formula; symmetry; method; result
orthorhombic ZnRh₃Y₄; #47; DFT-r2SCAN; "energy above hull 18 meV/atom; cohesive energy 5.03 eV/atom; states at Fermi level 0.47 per eV per atom; unenhanced Sommerfeld coefficient 8.88 mJ/(mol K²); density 7.39 g/cm³"
tetragonal Ag₂BaAs₂; #123; DFT-r2SCAN; "energy above hull 58 meV/atom; cohesive energy 3.24 eV/atom; states at Fermi level 0.30 per eV per atom; unenhanced Sommerfeld coefficient 3.50 mJ/(mol K²); density 7.01 g/cm³"
monoclinic Cu₆Pt₂Mn; #12; DFT-r2SCAN; "energy above hull 47 meV/atom; cohesive energy 4.42 eV/atom; states at Fermi level 0.32 per eV per atom; unenhanced Sommerfeld coefficient 6.75 mJ/(mol K²); density 12 g/cm³; formation energy with spin-orbit coupling -0.188 eV/atom"
hexagonal Cu₆Sc₂La; #191; DFT-r2SCAN; "energy above hull 90 meV/atom; cohesive energy 4.07 eV/atom; states at Fermi level 0.70 per eV per atom; unenhanced Sommerfeld coefficient 14.94 mJ/(mol K²); density 6.60 g/cm³"
hexagonal CuPdCa₂P₂; #187; DFT-r2SCAN; "energy above hull 2 meV/atom; cohesive energy 4.22 eV/atom; states at Fermi level 0.18 per eV per atom; unenhanced Sommerfeld coefficient 2.58 mJ/(mol K²); density 4.50 g/cm³"
tetragonal W₄NbTa₄; #139; DFT-r2SCAN; "energy above hull 37 meV/atom; cohesive energy 7.85 eV/atom; states at Fermi level 0.83 per eV per atom; unenhanced Sommerfeld coefficient 17.73 mJ/(mol K²); density 16.93 g/cm³; formation energy with spin-orbit coupling -0.057 eV/atom"
tetragonal CuTi₃; #123; DFT-r2SCAN; "energy above hull 37 meV/atom; cohesive energy 4.54 eV/atom; states at Fermi level 0.72 per eV per atom; unenhanced Sommerfeld coefficient 6.80 mJ/(mol K²); density 5.48 g/cm³"
tetragonal Fe₈Cr₄Y; #139; DFT-r2SCAN; "energy above hull 197 meV/atom; cohesive energy 4.07 eV/atom; states at Fermi level 0.74 per eV per atom; unenhanced Sommerfeld coefficient 22.6 mJ/(mol K²); density 7.34 g/cm³"
tetragonal Al₂Pd₅Mn; #139; DFT-r2SCAN; "energy above hull 37 meV/atom; cohesive energy 4.58 eV/atom; states at Fermi level 0.33 per eV per atom; unenhanced Sommerfeld coefficient 6.16 mJ/(mol K²); density 9.16 g/cm³"
tetragonal Bi₂Sc₂Sr₂As; #139; r2SCAN+rVV10; "energy above hull 82 meV/atom; cohesive energy 4.02 eV/atom; states at Fermi level 0.74 per eV per atom; unenhanced Sommerfeld coefficient 12.18 mJ/(mol K²); density 5.79 g/cm³; formation energy with spin-orbit coupling -1.075 eV/atom"
hexagonal SnGa₅Ca₅; #187; DFT-r2SCAN; "energy above hull 56 meV/atom; cohesive energy 3.11 eV/atom; states at Fermi level 0.35 per eV per atom; unenhanced Sommerfeld coefficient 9.1 mJ/(mol K²); density 4.19 g/cm³; formation energy with spin-orbit coupling -0.581 eV/atom"
Hf2Co3; Cmce; DFT-r2SCAN; "energy above hull 123 meV/atom; cohesive energy 5.60 eV/atom; states at Fermi level 0.74 per eV per atom; unenhanced Sommerfeld coefficient 8.75 mJ/(mol K²); density 11.92 g/cm³; formation energy with spin-orbit coupling -0.227 eV/atom"
tetragonal Pd₅Sc₄Y; #123; DFT-r2SCAN; "energy above hull 9 meV/atom; cohesive energy 4.97 eV/atom; states at Fermi level 0.52 per eV per atom; unenhanced Sommerfeld coefficient 12.3 mJ/(mol K²); density 7.17 g/cm³"
monoclinic BiLa₄Sb₂P; #10; r2SCAN+rVV10; "energy above hull 45 meV/atom; cohesive energy 5.07 eV/atom; states at Fermi level 0.07 per eV per atom; unenhanced Sommerfeld coefficient 1.28 mJ/(mol K²); density 6.47 g/cm³; formation energy with spin-orbit coupling -1.499 eV/atom"
tetragonal EuCeO₂Br₂; #99; r2SCAN+rVV10; "energy above hull 0.0 meV/atom; cohesive energy 5.66 eV/atom; states at Fermi level 1.45 per eV per atom; unenhanced Sommerfeld coefficient 20.46 mJ/(mol K²); density 6.58 g/cm³"
monoclinic ZrHfCe₂N₄; #10; DFT-r2SCAN; "energy above hull 0.0 meV/atom; cohesive energy 6.76 eV/atom; states at Fermi level 0.51 per eV per atom; unenhanced Sommerfeld coefficient 9.60 mJ/(mol K²); density 9.22 g/cm³; formation energy with spin-orbit coupling -1.867 eV/atom"
Ag2PbRhF8; P2/m; DFT-r2SCAN; "energy above hull 34 meV/atom; cohesive energy 3.53 eV/atom; states at Fermi level 0.44 per eV per atom; unenhanced Sommerfeld coefficient 12.4 mJ/(mol K²); density 6.51 g/cm³; formation energy with spin-orbit coupling -1.743 eV/atom"
monoclinic Au₄Pd₃Y₂; #12; DFT-r2SCAN; "energy above hull 42 meV/atom; cohesive energy 4.53 eV/atom; states at Fermi level 0.38 per eV per atom; unenhanced Sommerfeld coefficient 8.01 mJ/(mol K²); density 12.9 g/cm³; formation energy with spin-orbit coupling -0.731 eV/atom"
orthorhombic RuNi₅; #65; DFT-r2SCAN; "energy above hull 63 meV/atom; cohesive energy 4.86 eV/atom; states at Fermi level 0.83 per eV per atom; unenhanced Sommerfeld coefficient 11.70 mJ/(mol K²); density 9.71 g/cm³"
tetragonal Ga₄Pt₃RhCa₂; #115; DFT-r2SCAN; "energy above hull 0.0 meV/atom; cohesive energy 4.74 eV/atom; states at Fermi level 0.36 per eV per atom; unenhanced Sommerfeld coefficient 8.4 mJ/(mol K²); density 9.39 g/cm³; formation energy with spin-orbit coupling -0.920 eV/atom"
rhombohedral VTa₃Se₈; #166; r2SCAN+rVV10; "energy above hull 11 meV/atom; cohesive energy 5.22 eV/atom; states at Fermi level 0.35 per eV per atom; unenhanced Sommerfeld coefficient 9.8 mJ/(mol K²); density 7.50 g/cm³; formation energy with spin-orbit coupling -0.923 eV/atom"
VNi3Ga2; P4/mmm; DFT-r2SCAN; "energy above hull 56 meV/atom; cohesive energy 4.34 eV/atom; states at Fermi level 0.58 per eV per atom; unenhanced Sommerfeld coefficient 8.22 mJ/(mol K²); density 8.45 g/cm³"
K2AgUSe4; P2/m; r2SCAN+rVV10; "energy above hull 69 meV/atom; cohesive energy 3.91 eV/atom; states at Fermi level 0.32 per eV per atom; unenhanced Sommerfeld coefficient 6.00 mJ/(mol K²); density 5.57 g/cm³; formation energy with spin-orbit coupling -1.193 eV/atom"
tetragonal AlTaMn₂; #123; DFT-r2SCAN; "energy above hull 60 meV/atom; cohesive energy 4.68 eV/atom; states at Fermi level 0.44 per eV per atom; unenhanced Sommerfeld coefficient 4.12 mJ/(mol K²); density 9.11 g/cm³; formation energy with spin-orbit coupling -0.185 eV/atom"